Computed values

DFT (r2SCAN) predicts that ThRu4Sb12 (Im-3) has a unit cell volume (Z = 2) of 808.9 Å³. DFT (r2SCAN) predicts that Ca2Cu3In (Fmmm) has a unit cell volume of 1037 Å³ and a number of atoms in the cell of 48. DFT (PBEsol) gives Mg2NbAs3 (Cmc21) a unit cell volume (24 atoms) of 553.9 Å³. PET-OMat-S (machine-learned potential) gives CaNi2Pd2Pb6 (Amm2) a unit cell volume (22 atoms) of 513.2 Å³. DFT (r2SCAN) gives KLaO2 (P63/mmc) a unit cell volume (8 atoms) of 149.4 Å³. DFT (PBEsol) gives Sr2GaTaO6 (C2/m) a unit cell volume (Z = 2) of 244.5 Å³. DFT (r2SCAN) predicts that Y2Cu2GeSn (P3m1) has a unit cell volume (6 atoms) of 121.0 Å³. PET-OMat-S (machine-learned potential) predicts that Pb4HgSe5 (I4/mmm) has a unit cell volume of 580.2 Å³ and a number of formula units Z of 2.